Calculated properties

RbBaPuCl6 (P-31c)
functional: r2SCAN+rVV10
density-of-states mass of conduction electrons: 20 m₀
CB effective density of states at 300 K: 2.2e+21 cm⁻³
spacing of the two lowest conduction bands in the spin channel of the CBM: 0.00 eV
energy of the opposite-spin conduction band minimum above the CBM: 1.64 eV
m*_DOS,h: 24 m₀
valence-band effective DOS at 300 K: 2.9e+21 cm⁻³

NaSn3SbTe5 (R3m)
functional: r2SCAN+rVV10
density-of-states mass of conduction electrons: 0.25 m₀
CB effective density of states at 300 K: 3.1e+18 cm⁻³
spacing of the two lowest CBs: 0.27 eV
mh: 0.38 m₀
m*_DOS,h: 0.43 m₀
valence-band effective DOS at 300 K: 7.1e+18 cm⁻³